First-principles data

* BiO2PSr5 in Cm: mBEEF (remark: doubtful) harmonic average of the effective mass of holes over crystal directions 0.587 m_0
* ordered Zn0.25Cd0.75S0.5Te0.5 in Cm: r²SCAN (remark: doubtful) harmonic average of the effective mass of holes over crystal directions 0.269 m_0
* ordered Mg0.25Cd0.5Zn0.25Te in Amm2: GGA-PBEsol harmonic average of the effective mass of holes over crystal directions 0.205 m_0, G_VRH 15.07 GPa, isotropic Young's modulus in the Voigt–Reuss–Hill (VRH) scheme 40.33 GPa, VRH Poisson's ratio 0.338, longitudinal sound speed in the polycrystalline material 3.409 km/s
* CdSiP2 in I-42d: HSE harmonic average of the effective mass of holes over crystal directions 0.304 m_0; vs measured: hole mass 0.7 m_e (chalcopyrite)
* Cs2PbS3SeTh in Pm: HSE (remark: doubtful) harmonic average of the effective mass of holes over crystal directions 0.513 m_0
* fergusonite LuNbO4, -1% uniaxial deformation along [010]: GGA-PBEsol harmonic average of the effective mass of holes over crystal directions 1.769 m_0, strain energy Es 0.773 meV per atom, axial stress under uniaxial loading (tensile positive) -2.135 GPa
* GeNiO3 in R-3, R-3-ordered, unlike-pair fraction 62%: r²SCAN+rVV10 (remark: not the ground state) harmonic average of the effective mass of holes over crystal directions 1.772 m_0, largest atomic spin magnetic moment 1.669 Bohr magnetons
* GeLu2MgO6 in R-3: HLE16 (remark: doubtful) harmonic average of the effective mass of holes over crystal directions 2.327 m_0
* half-Heusler HfPtGe in F-43m: TASK harmonic average of the effective mass of holes over crystal directions 0.283 m_0